First-principles data

Q: What does HSE06 give for monoclinic Ti₄V₂O₉ (titanium vanadium oxide) [Cc]?
A: The sizes of the largest moments within atomic spheres (V) is 2.08 μB and the sizes of the largest moments within atomic spheres (Ti) is 0.62 μB.

Q: What does HSE06 give for orthorhombic NaF₂ (sodium fluoride) [Immm]?
A: The sizes of the largest moments within atomic spheres (F) is 0.46 μB.

Q: What does HSE06 give for triclinic K₄MnO₄ (potassium manganese oxide) [P1̄]?
A: The sizes of the largest moments within atomic spheres (Mn) is 2.40 μB.

Task: estimate the HSE06 result for trigonal BaAl(PO₄)₂ [P3̄m1].
Answer: sizes of the largest moments within atomic spheres (O) 0.11 μB

Q: What does HSE06 give for monoclinic Li₄NiFeO₆ (lithium nickel iron oxide) [C2]?
A: The sizes of the largest moments within atomic spheres (Fe) is 1.82 μB.

Q: What does HSE06 give for tetragonal FeTiO₄ (iron titanium oxide) [I4̄m2]?
A: The sizes of the largest moments within atomic spheres (Fe) is 3.76 μB.

Q: What does HSE06 give for monoclinic BaPd₆O₁₂ (barium palladium oxide) [C2/m]?
A: The sizes of the largest moments within atomic spheres (Pd) is 0.32 μB and the sizes of the largest moments within atomic spheres (O) is 0.11 μB.

Q: What does HSE06 give for orthorhombic Ba₂Ac₂Mn₄O₁₁ (barium actinium manganese oxide) [Cmmm]?
A: The sizes of the largest moments within atomic spheres (Mn) is 3.30 μB.